r2SCAN run on AgO4Te (space group P2_1/c, monoclinic) finished: heat capacity Cv at 50 K = 17.4 J/(mol K), heat capacity Cv at 100 K = 47.4 J/(mol K), heat capacity Cv at 200 K = 90.6 J/(mol K), heat capacity Cv at 298 K = 114.6 J/(mol K), heat capacity Cv at 600 K = 138.6 J/(mol K), heat capacity Cv at 1000 K = 145.8 J/(mol K)
r2SCAN+rVV10 run on BiCl6Lu (space group C2, monoclinic) finished: heat capacity Cv at 50 K = 80.0 J/(mol K), heat capacity Cv at 100 K = 136.8 J/(mol K), heat capacity Cv at 200 K = 178.4 J/(mol K), heat capacity Cv at 298 K = 189.6 J/(mol K), heat capacity Cv at 600 K = 196.8 J/(mol K), heat capacity Cv at 1000 K = 198.4 J/(mol K)
r2SCAN+rVV10 run on MgBeTe2 (space group Pmn21) finished: heat capacity Cv at 50 K = 31.2 J/(mol K), heat capacity Cv at 100 K = 54.4 J/(mol K), heat capacity Cv at 200 K = 79.2 J/(mol K), heat capacity Cv at 298 K = 88.8 J/(mol K), heat capacity Cv at 600 K = 96.8 J/(mol K), heat capacity Cv at 1000 K = 98.8 J/(mol K)
r2SCAN run on Ca2LaNbO6 (space group R3, rhombohedral) finished: heat capacity Cv at 50 K = 31 J/(mol K), heat capacity Cv at 100 K = 86 J/(mol K), heat capacity Cv at 200 K = 165 J/(mol K), heat capacity Cv at 298 K = 202 J/(mol K), heat capacity Cv at 600 K = 235 J/(mol K), heat capacity Cv at 1000 K = 244 J/(mol K)
r2SCAN run on CCo2Nb4 (space group Fd-3m, cubic) finished: heat capacity Cv at 50 K = 30.8 J/(mol K), heat capacity Cv at 100 K = 88.9 J/(mol K), heat capacity Cv at 200 K = 135.8 J/(mol K), heat capacity Cv at 298 K = 152.6 J/(mol K), heat capacity Cv at 600 K = 168.0 J/(mol K), heat capacity Cv at 1000 K = 172.2 J/(mol K)
r2SCAN+rVV10 run on Bi2O2Sr5 (space group P4/mmm, tetragonal) finished: heat capacity Cv at 50 K = 95.4 J/(mol K), heat capacity Cv at 100 K = 158.4 J/(mol K), heat capacity Cv at 200 K = 200.7 J/(mol K), heat capacity Cv at 298 K = 212.4 J/(mol K), heat capacity Cv at 600 K = 221.4 J/(mol K), heat capacity Cv at 1000 K = 223.2 J/(mol K)
r2SCAN+U+rVV10 run on Cl2Co2O3Te (space group P2_1/m, monoclinic) finished: heat capacity Cv at 50 K = 38.4 J/(mol K), heat capacity Cv at 100 K = 91.2 J/(mol K), heat capacity Cv at 200 K = 144.0 J/(mol K), heat capacity Cv at 298 K = 167.2 J/(mol K), heat capacity Cv at 600 K = 189.6 J/(mol K), heat capacity Cv at 1000 K = 196.0 J/(mol K)
r2SCAN run on C6Mn2N6Ru (space group P-31m, trigonal) finished: heat capacity Cv at 50 K = 44 J/(mol K), heat capacity Cv at 100 K = 116 J/(mol K), heat capacity Cv at 200 K = 213 J/(mol K), heat capacity Cv at 298 K = 261 J/(mol K), heat capacity Cv at 600 K = 314 J/(mol K), heat capacity Cv at 1000 K = 342 J/(mol K)
r2SCAN run on AlBaF6 (space group R-3m, rhombohedral) finished: heat capacity Cv at 50 K = 46.4 J/(mol K), heat capacity Cv at 100 K = 95.2 J/(mol K), heat capacity Cv at 200 K = 148.8 J/(mol K), heat capacity Cv at 298 K = 171.2 J/(mol K), heat capacity Cv at 600 K = 191.2 J/(mol K), heat capacity Cv at 1000 K = 196.8 J/(mol K)
r2SCAN run on TiNiSi-type MnNiSi finished: heat capacity Cv at 50 K = 8.4 J/(mol K), heat capacity Cv at 100 K = 31.2 J/(mol K), heat capacity Cv at 200 K = 56.1 J/(mol K), heat capacity Cv at 298 K = 65.1 J/(mol K), heat capacity Cv at 600 K = 72.3 J/(mol K), heat capacity Cv at 1000 K = 73.8 J/(mol K)
r2SCAN run on BaCuScSe3 (space group Cmcm, orthorhombic) finished: heat capacity Cv at 50 K = 58.2 J/(mol K), heat capacity Cv at 100 K = 109.2 J/(mol K), heat capacity Cv at 200 K = 137.4 J/(mol K), heat capacity Cv at 298 K = 144.0 J/(mol K), heat capacity Cv at 600 K = 148.2 J/(mol K), heat capacity Cv at 1000 K = 149.4 J/(mol K)
r2SCAN+U run on Na4NiO6Te (space group P-1, triclinic) finished: heat capacity Cv at 50 K = 28 J/(mol K), heat capacity Cv at 100 K = 94 J/(mol K), heat capacity Cv at 200 K = 190 J/(mol K), heat capacity Cv at 298 K = 236 J/(mol K), heat capacity Cv at 600 K = 281 J/(mol K), heat capacity Cv at 1000 K = 293 J/(mol K)
r2SCAN run on OZr6 (space group P-31m, trigonal) finished: heat capacity Cv at 50 K = 45.5 J/(mol K), heat capacity Cv at 100 K = 105.7 J/(mol K), heat capacity Cv at 200 K = 148.4 J/(mol K), heat capacity Cv at 298 K = 161.7 J/(mol K), heat capacity Cv at 600 K = 170.8 J/(mol K), heat capacity Cv at 1000 K = 173.6 J/(mol K)
r2SCAN+U+rVV10 run on F6FeSn2 (space group P-1, triclinic) finished: heat capacity Cv at 50 K = 58.5 J/(mol K), heat capacity Cv at 100 K = 120.6 J/(mol K), heat capacity Cv at 200 K = 182.7 J/(mol K), heat capacity Cv at 298 K = 203.4 J/(mol K), heat capacity Cv at 600 K = 218.7 J/(mol K), heat capacity Cv at 1000 K = 222.3 J/(mol K)
r2SCAN run on Al2AuCuS4 (space group I-42m, tetragonal) finished: heat capacity Cv at 50 K = 52.8 J/(mol K), heat capacity Cv at 100 K = 96.8 J/(mol K), heat capacity Cv at 200 K = 152.8 J/(mol K), heat capacity Cv at 298 K = 174.4 J/(mol K), heat capacity Cv at 600 K = 192.8 J/(mol K), heat capacity Cv at 1000 K = 196.8 J/(mol K)
r2SCAN run on MgMoO6Sr2 (space group P2_1/c, monoclinic) finished: heat capacity Cv at 50 K = 36 J/(mol K), heat capacity Cv at 100 K = 90 J/(mol K), heat capacity Cv at 200 K = 160 J/(mol K), heat capacity Cv at 298 K = 196 J/(mol K), heat capacity Cv at 600 K = 233 J/(mol K), heat capacity Cv at 1000 K = 243 J/(mol K)
r2SCAN run on Mg3ZnO4 (space group Pmmm) finished: heat capacity Cv at 50 K = 8.0 J/(mol K), heat capacity Cv at 100 K = 43.2 J/(mol K), heat capacity Cv at 200 K = 116.0 J/(mol K), heat capacity Cv at 298 K = 152.8 J/(mol K), heat capacity Cv at 600 K = 185.6 J/(mol K), heat capacity Cv at 1000 K = 194.4 J/(mol K)
r2SCAN run on alpha-AlF6Na3 finished: heat capacity Cv at 50 K = 36 J/(mol K), heat capacity Cv at 100 K = 98 J/(mol K), heat capacity Cv at 200 K = 174 J/(mol K), heat capacity Cv at 298 K = 207 J/(mol K), heat capacity Cv at 600 K = 237 J/(mol K), heat capacity Cv at 1000 K = 245 J/(mol K); vs lab value: heat capacity 222 J/(mol K) (cryolite, 289 to 328 K)
r2SCAN+rVV10 run on Cs2MoSe4 (space group Pnma, orthorhombic) finished: heat capacity Cv at 50 K = 100.1 J/(mol K), heat capacity Cv at 100 K = 134.4 J/(mol K), heat capacity Cv at 200 K = 158.9 J/(mol K), heat capacity Cv at 298 K = 166.6 J/(mol K), heat capacity Cv at 600 K = 172.2 J/(mol K), heat capacity Cv at 1000 K = 173.6 J/(mol K)
r2SCAN+rVV10 run on Ag2Ba3S4 (space group C2/m, monoclinic) finished: heat capacity Cv at 50 K = 96.3 J/(mol K), heat capacity Cv at 100 K = 163.8 J/(mol K), heat capacity Cv at 200 K = 205.2 J/(mol K), heat capacity Cv at 298 K = 215.1 J/(mol K), heat capacity Cv at 600 K = 222.3 J/(mol K), heat capacity Cv at 1000 K = 223.2 J/(mol K)
r2SCAN run on MgAgP (space group F-43m) finished: heat capacity Cv at 50 K = 23.7 J/(mol K), heat capacity Cv at 100 K = 45.3 J/(mol K), heat capacity Cv at 200 K = 63.9 J/(mol K), heat capacity Cv at 298 K = 69.6 J/(mol K), heat capacity Cv at 600 K = 73.5 J/(mol K), heat capacity Cv at 1000 K = 74.4 J/(mol K)
r2SCAN run on CoGeLi2S4 (space group Pc, monoclinic) finished: heat capacity Cv at 50 K = 35.2 J/(mol K), heat capacity Cv at 100 K = 84.8 J/(mol K), heat capacity Cv at 200 K = 148.8 J/(mol K), heat capacity Cv at 298 K = 172.8 J/(mol K), heat capacity Cv at 600 K = 192.0 J/(mol K), heat capacity Cv at 1000 K = 196.8 J/(mol K)
r2SCAN+U run on SrVMoO6 (space group P1) finished: heat capacity Cv at 50 K = 31.5 J/(mol K), heat capacity Cv at 100 K = 74.7 J/(mol K), heat capacity Cv at 200 K = 134.1 J/(mol K), heat capacity Cv at 298 K = 168.3 J/(mol K), heat capacity Cv at 600 K = 206.1 J/(mol K), heat capacity Cv at 1000 K = 217.8 J/(mol K)
r2SCAN+U+rVV10 run on FeBr3 (space group R-3) finished: heat capacity Cv at 50 K = 42.4 J/(mol K), heat capacity Cv at 100 K = 74.0 J/(mol K), heat capacity Cv at 200 K = 91.6 J/(mol K), heat capacity Cv at 298 K = 96.0 J/(mol K), heat capacity Cv at 600 K = 98.8 J/(mol K), heat capacity Cv at 1000 K = 99.6 J/(mol K); vs lab value: heat capacity 96.9 J/(mol K) (298 K)
r2SCAN+U run on TaMo2O8 (space group Cm) finished: heat capacity Cv at 50 K = 41 J/(mol K), heat capacity Cv at 100 K = 98 J/(mol K), heat capacity Cv at 200 K = 167 J/(mol K), heat capacity Cv at 298 K = 204 J/(mol K), heat capacity Cv at 600 K = 249 J/(mol K), heat capacity Cv at 1000 K = 264 J/(mol K)
r2SCAN+rVV10 run on Na2S·5H2O (space group Cmcm, orthorhombic) finished: heat capacity Cv at 50 K = 45 J/(mol K), heat capacity Cv at 100 K = 117 J/(mol K), heat capacity Cv at 200 K = 198 J/(mol K), heat capacity Cv at 298 K = 245 J/(mol K), heat capacity Cv at 600 K = 313 J/(mol K), heat capacity Cv at 1000 K = 356 J/(mol K)
r2SCAN+rVV10 run on C4H2KN3O (space group P2_1/c, monoclinic) finished: heat capacity Cv at 50 K = 41 J/(mol K), heat capacity Cv at 100 K = 79 J/(mol K), heat capacity Cv at 200 K = 122 J/(mol K), heat capacity Cv at 298 K = 151 J/(mol K), heat capacity Cv at 600 K = 201 J/(mol K), heat capacity Cv at 1000 K = 232 J/(mol K)
r2SCAN run on P2Ru2Yb (space group I4/mmm, tetragonal) finished: heat capacity Cv at 50 K = 26.0 J/(mol K), heat capacity Cv at 100 K = 60.5 J/(mol K), heat capacity Cv at 200 K = 98.0 J/(mol K), heat capacity Cv at 298 K = 111.0 J/(mol K), heat capacity Cv at 600 K = 121.0 J/(mol K), heat capacity Cv at 1000 K = 123.5 J/(mol K)
r2SCAN run on AtCa2N (space group R-3m, rhombohedral) finished: heat capacity Cv at 50 K = 29.6 J/(mol K), heat capacity Cv at 100 K = 58.4 J/(mol K), heat capacity Cv at 200 K = 83.6 J/(mol K), heat capacity Cv at 298 K = 91.6 J/(mol K), heat capacity Cv at 600 K = 97.6 J/(mol K), heat capacity Cv at 1000 K = 98.8 J/(mol K)
r2SCAN run on K2SiO2(NH2)2 (space group P21/c) finished: heat capacity Cv at 50 K = 37 J/(mol K), heat capacity Cv at 100 K = 80 J/(mol K), heat capacity Cv at 200 K = 125 J/(mol K), heat capacity Cv at 298 K = 156 J/(mol K), heat capacity Cv at 600 K = 205 J/(mol K), heat capacity Cv at 1000 K = 231 J/(mol K)
r2SCAN+rVV10 run on Mo2O11Se2Sr (space group P-1, triclinic) finished: heat capacity Cv at 50 K = 58 J/(mol K), heat capacity Cv at 100 K = 141 J/(mol K), heat capacity Cv at 200 K = 242 J/(mol K), heat capacity Cv at 298 K = 296 J/(mol K), heat capacity Cv at 600 K = 363 J/(mol K), heat capacity Cv at 1000 K = 384 J/(mol K)
r2SCAN+rVV10 run on Ba6Cl2HN3 (space group P-3m1, trigonal) finished: heat capacity Cv at 50 K = 120 J/(mol K), heat capacity Cv at 100 K = 202 J/(mol K), heat capacity Cv at 200 K = 256 J/(mol K), heat capacity Cv at 298 K = 275 J/(mol K), heat capacity Cv at 600 K = 293 J/(mol K), heat capacity Cv at 1000 K = 296 J/(mol K)